DFT results

monoclinic CsRb2HgF6 (space group No. 14); r²SCAN; magnetic moment per atom: 0.00 μ_B/atom
orthorhombic Mn8Sn2B3 (space group No. 59); r²SCAN; magnetic moment per atom: 0.00 μ_B/atom
HfTi5N4 (space group C2/m); r²SCAN; magnetic moment per atom: 0.00 μ_B/atom
rhombohedral SrCoNi2 (space group No. 166); r²SCAN; magnetic moment per atom: 0.00 μ_B/atom
orthorhombic gadolinium molybdate; r²SCAN (remark: the magnetic order is undecided); magnetic moment per atom: 0.00 μ_B/atom
hexagonal HfTi36Si17N18 (space group No. 187); GGA-PBEsol; magnetic moment per atom: 0.00 μ_B/atom
monoclinic Ce3Si2S8Br (space group No. 15); r²SCAN; magnetic moment per atom: 0.07 μ_B/atom
MgMnRh2 (space group Fm-3m); r²SCAN; magnetic moment per atom: 0.00 μ_B/atom
cubic spinel cadmium dichromium tetraoxide; HSE06 (remark: in its own antiferromagnetic order); magnetic moment per atom: 0.00 μ_B/atom
Y8FeAg2 (space group C2/m); r²SCAN; magnetic moment per atom: 0.00 μ_B/atom
monoclinic RbTiVBr6 (space group No. 15); r²SCAN+U+rVV10; magnetic moment per atom: 0.44 μ_B/atom
tetragonal tungsten monoboride; r²SCAN; magnetic moment per atom: 0.00 μ_B/atom
NiBr2F8 (space group P-1); r²SCAN+rVV10; magnetic moment per atom: 0.00 μ_B/atom
cubic Y3ZrN4 (space group No. 221); r²SCAN; magnetic moment per atom: 0.00 μ_B/atom
tetragonal La2MnSb4 (space group No. 115); r²SCAN+rVV10; magnetic moment per atom: 0.65 μ_B/atom
orthorhombic Sc4GeTe3 (space group No. 65); GGA-PBEsol; magnetic moment per atom: 0.00 μ_B/atom
orthorhombic CrCu3Te2Se2 (space group No. 35); GGA-PBEsol; magnetic moment per atom: 0.12 μ_B/atom
Mn3RuSi (space group R3m); r²SCAN; magnetic moment per atom: 0.00 μ_B/atom
hexagonal MnCo5Ge3 (space group No. 193); r²SCAN; magnetic moment per atom: 0.58 μ_B/atom
orthorhombic Mg2AsN3 (space group No. 36); HSE06; magnetic moment per atom: 0.00 μ_B/atom
monoclinic Tl4As2S5 (space group No. 8); r²SCAN+rVV10; magnetic moment per atom: 0.00 μ_B/atom
RbFeU2S4 (space group Cmcm); r²SCAN; magnetic moment per atom: 0.38 μ_B/atom
BaOsCl6 (space group R-3m); r²SCAN+rVV10; magnetic moment per atom: 0.00 μ_B/atom
Ba2SnP2Te (space group Pnma); r²SCAN+rVV10; magnetic moment per atom: 0.00 μ_B/atom